DFT results

[r2SCAN meta-GGA] monoclinic bismuth magnesium sulfide (Bi2MgS4) [C2/m, no. 12], at 300 K: ω at 50% κ_ph accumulation = 38 1/cm, ω at 90% κ_ph accumulation = 146 1/cm
[r2SCAN meta-GGA] tetragonal titanium telluride (Ti5Te4) [I4/m, no. 87], at 300 K (remark: These force constants put the top of the spectrum at 262 cm⁻¹, where frozen waves give 276, so the fit is doubtful): ω at 50% κ_ph accumulation = 42 1/cm, ω at 90% κ_ph accumulation = 102 1/cm
[r²SCAN+rVV10] trigonal Sr3TeS2 [P-3m1, no. 164], at 300 K: ω at 50% κ_ph accumulation = 56 1/cm, ω at 90% κ_ph accumulation = 117 1/cm
[r²SCAN+rVV10] orthorhombic CdZn4Te4S [Imm2, no. 44], at 300 K: ω at 50% κ_ph accumulation = 31 1/cm, ω at 90% κ_ph accumulation = 71 1/cm
[r2SCAN meta-GGA] tetragonal iron vanadium selenide (Fe3VSe4) [P-4, no. 81], at 600 K: ω at 50% κ_ph accumulation = 33 1/cm, ω at 90% κ_ph accumulation = 74 1/cm
[r2SCAN meta-GGA] triclinic Li3AlMo2O6(AsO4)2 [P-1, no. 2], at 300 K: ω at 50% κ_ph accumulation = 71 1/cm, ω at 90% κ_ph accumulation = 396 1/cm
[r2SCAN meta-GGA] cubic cobalt manganese selenide (Co5MnSe8) [F-43m, no. 216], at 300 K: ω at 50% κ_ph accumulation = 56 1/cm, ω at 90% κ_ph accumulation = 132 1/cm
[r²SCAN+U] rhombohedral cobalt metastannate [R3c, no. 161], at 600 K: ω at 50% κ_ph accumulation = 68 1/cm, ω at 90% κ_ph accumulation = 198 1/cm
[r2SCAN meta-GGA] rhombohedral CuGeAsS [R3m, no. 160], at 300 K: ω at 50% κ_ph accumulation = 45 1/cm, ω at 90% κ_ph accumulation = 101 1/cm
[r²SCAN+rVV10] hexagonal tungsten molybdenum sulfide (WMo3S8) [P-6m2, no. 187], at 300 K: ω at 50% κ_ph accumulation = 108 1/cm, ω at 90% κ_ph accumulation = 159 1/cm
[r2SCAN meta-GGA] monoclinic IrSiSe [P21/c, no. 14], at 600 K: ω at 50% κ_ph accumulation = 66 1/cm, ω at 90% κ_ph accumulation = 121 1/cm
[r²SCAN+U] rhombohedral MnFe2Sb2(PO4)6 [R-3, no. 148], at 300 K: ω at 50% κ_ph accumulation = 75 1/cm, ω at 90% κ_ph accumulation = 330 1/cm